First-principles data

Within r²SCAN+SOC, Sr2La2NaLiS2Se4 in Amm2 (remark: doubtful: it includes the strain energy of another functional's geometry) is found to have a mixing enthalpy with respect to Cmcm SrLaNaSSe2 and Cmcm SrLaLiSSe2 of 1.132 meV atom⁻¹.